DFT results

Crystal, Symmetry, Functional, Result
cubic LuPd(110) deposited on cubic NaCl(110), -, r2SCAN+rVV10, shortest interfacial contact distance 2.87 Å; interface dipole barrier 1.38 eV
La4RhAl12, Im-3m, DFT (r2SCAN), number of 5d electrons per lanthanum atom in filled states 2.8; barycentre of the filled part of the La 5d band referenced to the Fermi energy -2.21 eV; number of 4f electrons per lanthanum atom in filled states 0.1; barycentre of the filled part of the La 4f band referenced to the Fermi energy -1.33 eV; number of 4d electrons per rhodium atom in filled states 8.5; barycentre of the filled part of the Rh 4d band referenced to the Fermi energy -2.67 eV